formula; space group; theory; result
Li3Hf9N11; P2/m; r2SCAN; "unit cell volume 511.1 Å³; number of atoms in the cell 46; volume per atom 11.11 Å³"
BaLaTaVO6; No. 216; r2SCAN; unit cell volume (40 atoms) 522.4 Å³
RhPt3; No. 139; OFR2; unit cell volume (Z = 2) 117.7 Å³
HfZr2VTe8; P3m1; rev-vdW-DF2; "unit cell volume (12 atoms) 341.2 Å³; volume per atom 28.43 Å³"